Computed values

| formula | space group | system | experiment | method | result |
|---|---|---|---|---|---|
| defect chalcopyrite HgAl2Te4 | - | - | - | DFT (PBEsol) | lowest zone-center optical phonon frequency (negative if imaginary) 41.98 cm⁻¹; lattice thermal conductivity at 300 K, averaged over x, y and z 1.816 W/(m·K); 300 K lattice thermal conductivity (LTC) transverse to the c axis 1.871 W/(m·K); lattice contribution to the c-axis thermal conductivity at 300 K 1.704 W/(m·K); mean phonon thermal conductivity κph at 300 K, excluding phonon-isotope scattering 1.831 W/(m·K) |
| body-centered tetragonal zinc monoxide | - | at 6 GPa | - | SevenNet-l3i5 (machine-learned potential) | lowest zone-center optical phonon frequency (negative if imaginary) 28.16 cm⁻¹ |
| 2H-SiC | P63mc | started as wurtzite | SiC (6H, P63mc): thermal conductivity = 4.9 W/(cm K) (298 K), thermal conductivity = 273 W/(m K) (single crystal, along c, 300 K, semi-insulating); SiC (hexagonal α, P63mc): thermal conductivity = 490 W/(m K) (single crystal, in the basal plane, 298 K) | DFT (PBEsol) | lowest zone-center optical phonon frequency (negative if imaginary) 253.3 cm⁻¹; lattice thermal conductivity at 300 K, averaged over x, y and z 485.0 W/(m·K); 300 K lattice thermal conductivity (LTC) transverse to the c axis 508.2 W/(m·K); lattice contribution to the c-axis thermal conductivity at 300 K 438.5 W/(m·K); mean phonon thermal conductivity κph at 300 K, excluding phonon-isotope scattering 549.2 W/(m·K) |
| ScYN2 | P4/nmm, #129 | - | - | MACE-MPA-0 (machine-learned potential) | lowest zone-center optical phonon frequency (negative if imaginary) 104.4 cm⁻¹ |
| Zn6Sb3As | R-3m | - | - | PET-MAD-S 1.6 (machine-learned potential) | lowest zone-center optical phonon frequency (negative if imaginary) -39.67 cm⁻¹ |
| WIr2Ag | P4/mmm, #123 | - | - | r2SCAN meta-GGA | lowest zone-center optical phonon frequency (negative if imaginary) 97.26 cm⁻¹ |
| TaNbMoP3 | P-6, #174 | - | - | DFT (PBEsol) | lowest zone-center optical phonon frequency (negative if imaginary) 169.7 cm⁻¹; basal-plane ρe-ph at 300 K 19.65 uOhm cm; phonon-limited resistivity along the c axis at 300 K 14.58 uOhm cm; electronic mean free path at T = 300 K 9.146 nm |
| InAuPdSn | P3m1, #156 | - | - | SevenNet-l3i5 (machine-learned potential) | lowest zone-center optical phonon frequency (negative if imaginary) 64.91 cm⁻¹ |
| V3HfCN3 | P4mm | - | - | SevenNet-0 (machine-learned potential) | lowest zone-center optical phonon frequency (negative if imaginary) 45.11 cm⁻¹ |
| Zr2HfCN2 | I4/mmm | - | - | MACE-MPA-0 (machine-learned potential) | lowest zone-center optical phonon frequency (negative if imaginary) 136.3 cm⁻¹ |
| WMoS2Se2 | Pm, #6 | +4.5% uniaxial strain along [100], other dimensions held | - | PBE+D3(BJ) | lowest zone-center optical phonon frequency (negative if imaginary) 113.5 cm⁻¹; one-third of the trace of the high-frequency dielectric tensor 13.48; zero-frequency electronic refractive index (directional average) 3.672 |
| fluorite-type lutetium dihydride | Fm-3m, #225 | +2.25% biaxial strain in the (001) plane | - | DFT-LDA | lowest zone-center optical phonon frequency (negative if imaginary) 991.4 cm⁻¹ |
| TiLi2Al | Fm-3m, #225 | - | - | optB88-vdW | lowest zone-center optical phonon frequency (negative if imaginary) 228.0 cm⁻¹ |
| Ga2BAs2Sb | I-4m2, #119 | - | - | optB88-vdW | lowest zone-center optical phonon frequency (negative if imaginary) 60.47 cm⁻¹ |
| TaW2Mo | F-43m, #216 | - | - | DFT (PBEsol) | lowest zone-center optical phonon frequency (negative if imaginary) 172.1 cm⁻¹; electronic mean free path at T = 300 K 20.39 nm |
| L12 HfIr3 | - | - | - | r2SCAN meta-GGA | lowest zone-center optical phonon frequency (negative if imaginary) 132.0 cm⁻¹; e-ph coupling constant 0.352; electronic mean free path at T = 300 K 9.930 nm |
| Co4GaBi | P-6m2, #187 | - | - | SevenNet-0 (machine-learned potential) | lowest zone-center optical phonon frequency (negative if imaginary) -80.73 cm⁻¹ |
| WRu2Al | Fm-3m, #225 | - | - | PET-MAD-S 1.6 (machine-learned potential) | lowest zone-center optical phonon frequency (negative if imaginary) 133.9 cm⁻¹ |
| hexagonal diamond elemental silicon | - | +0.75% shear strain between [1-100] and [11-20] | - | GFN1-xTB (tight binding) | lowest zone-center optical phonon frequency (negative if imaginary) 90.31 cm⁻¹ |
| B2 ScRu | - | +1% biaxial strain in the (001) plane | - | r2SCAN meta-GGA | lowest zone-center optical phonon frequency (negative if imaginary) 207.8 cm⁻¹ |
| PdAuGaSb | P3m1, #156 | - | - | PET-OMAD-S (machine-learned potential) | lowest zone-center optical phonon frequency (negative if imaginary) 65.73 cm⁻¹ |
| TaAg3 | Pm-3m | - | - | PET-OMAD-S (machine-learned potential) | lowest zone-center optical phonon frequency (negative if imaginary) 89.61 cm⁻¹ |
| CrB-type niobium monoboride | - | - | - | DFT (PBEsol) | lowest zone-center optical phonon frequency (negative if imaginary) 230.5 cm⁻¹; e-ph coupling constant 0.231; electronic mean free path at T = 300 K 17.02 nm |
| Be2LaN2Cl | P-6m2, #187 | - | - | DFT (PBE) | lowest zone-center optical phonon frequency (negative if imaginary) -48.66 cm⁻¹; one-third of the trace of the high-frequency dielectric tensor 7.333; zero-frequency electronic refractive index (directional average) 2.708 |
| NbMoHfC | P-6m2, #187 | - | - | SevenNet-0 (machine-learned potential) | lowest zone-center optical phonon frequency (negative if imaginary) 35.53 cm⁻¹ |
| chalcopyrite silver indium disulfide | - | - | - | PET-OMAD-S (machine-learned potential) | lowest zone-center optical phonon frequency (negative if imaginary) 34.48 cm⁻¹ |
| cesium titanium(IV) chloride | Fm-3m, #225 | -0.8% biaxial strain in the (001) plane | - | DFT (PBEsol) | lowest zone-center optical phonon frequency (negative if imaginary) 49.29 cm⁻¹ |
| rutile osmium(IV) oxide | - | - | - | DFT (PBE) | lowest zone-center optical phonon frequency (negative if imaginary) 151.6 cm⁻¹ |
| Li2ZrWO6 | R3, #146 | - | - | PET-OMat-S+D3(BJ) (machine-learned potential) | lowest zone-center optical phonon frequency (negative if imaginary) 152.2 cm⁻¹ |
| fluorite-type cobalt disilicide | - | -0.75% uniaxial strain along [001] | unstrained CoSi2 (Fm-3m): resistivity = 15 μΩ cm (single crystal, 298 K, high residual resistivity from defects); unstrained CoSi2 (fluorite, Fm-3m): resistivity = 15 μΩ cm (298 K, approximate) | r2SCAN meta-GGA | lowest zone-center optical phonon frequency (negative if imaginary) 336.8 cm⁻¹; basal-plane ρe-ph at 300 K 8.824 uOhm cm; phonon-limited resistivity along the c axis at 300 K 9.041 uOhm cm; e-ph coupling constant 0.385; electronic mean free path at T = 300 K 11.14 nm |
| zinc-blende cadmium monosulfide | - | +3.6% uniaxial strain along [111] | unstrained CdS (P63mc): thermal conductivity = 20 W/(m K) (300 K, approximate); unstrained CdS (greenockite, P63mc): thermal conductivity = 14 W/(m K) (in the basal plane); unstrained CdS (wurtzite, P63mc): thermal conductivity = 20 W/(m K) (along c) | DFT (PBEsol) | lowest zone-center optical phonon frequency (negative if imaginary) 226.9 cm⁻¹; lattice thermal conductivity at 300 K, averaged over x, y and z 15.78 W/(m·K); 300 K lattice thermal conductivity (LTC) transverse to the c axis 14.97 W/(m·K); lattice contribution to the c-axis thermal conductivity at 300 K 17.41 W/(m·K); mean phonon thermal conductivity κph at 300 K, excluding phonon-isotope scattering 16.53 W/(m·K) |
| GeSi3 | C2/m, #12 | at 2 GPa | - | PET-OMat-S (machine-learned potential) | lowest zone-center optical phonon frequency (negative if imaginary) 88.95 cm⁻¹ |